## BiInSe2Te (space group R3m, #160)
PBE+D3(BJ) results
volume of the conventional unit cell (hexagonal axes): 427.5 Å³
number of formula units Z: 3
volume per atom: 28.50 Å³

## TaSi2 (tantalum disilicide) (space group Fm-3m, #225)
MACE-MPA-0 (machine-learned potential) results
unit cell volume (12 atoms): 223.7 Å³

## ordered Hf0.5Zr0.5Cl4 (space group P2, #3)
optB88-vdW results
unit cell volume: 263.5 Å³
number of atoms in the cell: 10
volume per atom: 26.35 Å³

## CsAuSe3 (space group C2/c, #15)
r²SCAN results
unit cell volume: 659.2 Å³
number of atoms in the cell: 20

## TiAg (space group Pmma, #51)
MACE-MPA-0 (machine-learned potential) results
cell volume (Z = 2): 69.19 Å³
volume per atom: 17.30 Å³

## RbGeSbI6 (space group P312)
r²SCAN results
conventional cell volume: 423.6 Å³
number of formula units Z: 1

## ZnCdAl2As2O2 (space group P21)
r²SCAN+rVV10 results
volume of the conventional unit cell: 277.3 Å³
number of atoms in the cell: 16

## Pb2STe (space group Cmmm, #65)
r²SCAN results
unit cell volume: 980.0 Å³
number of formula units Z: 8
volume per atom: 30.62 Å³

## Ca2VO4Cl (space group Pbcm, #57)
r²SCAN results
cell volume: 495.0 Å³
number of atoms in the cell: 32

## Fe2Ni (space group C2/m)
r²SCAN results
volume of the conventional unit cell: 137.9 Å³
number of atoms in the cell: 12
volume per atom: 11.49 Å³

## HfZrPtTe4S2 (space group Cm, #8)
r²SCAN+rVV10 results
unit cell volume (Z = 2): 494.4 Å³

## DyAuTl2 (space group I4/mmm, #139)
r²SCAN results
cell volume V: 385.1 Å³
number of formula units Z: 4

## Rb2MnBr4 (space group I4/mmm, #139)
r²SCAN+U results
conventional cell volume: 490.0 Å³
number of atoms in the cell: 14

## Nb5Ga3 (space group I4/mcm)
r²SCAN results
unit cell volume: 541.4 Å³
number of atoms in the cell: 32
volume per atom: 16.92 Å³

## Cs16Hg7CdI8Br24 (space group Cm, #8)
HSEsol results
unit cell volume: 4784 Å³
number of formula units Z: 2
volume per atom: 42.71 Å³

## Sc2Ta3N7 (space group C2/m, #12)
r²SCAN results
unit-cell volume (24 atoms): 355.4 Å³
volume per atom: 14.81 Å³

## MgS2 (space group Pa-3, #205)
HSE results
cell volume V: 226.0 Å³
number of formula units Z: 4

## ZnBe2Se3 (space group P31, #144)
r²SCAN+rVV10 results
volume of the conventional unit cell (18 atoms): 337.0 Å³

## Ag3VF7 (space group Cm, #8)
GGA-PBEsol results
volume of the unit cell (Z = 2): 309.1 Å³

## hexagonal close-packed ruthenium
LDA results
cell volume V (2 atoms): 26.30 Å³

## Fe2Pt6Ni (space group Fmmm, #69)
MACE-MPA-0 (machine-learned potential) results
volume of the unit cell: 522.0 Å³
number of atoms in the cell: 36

## Li4TiO4 (lithium orthotitanate) (space group Cmcm, #63)
r²SCAN+rVV10 results
unit cell volume (36 atoms): 351.7 Å³

## CdZnSeTe (space group Pm, #6)
GGA-PBE results
volume of the conventional unit cell: 236.4 Å³
number of formula units Z: 2

## YAg2In (space group I4/mmm)
LDA results
unit cell volume: 156.3 Å³
number of formula units Z: 2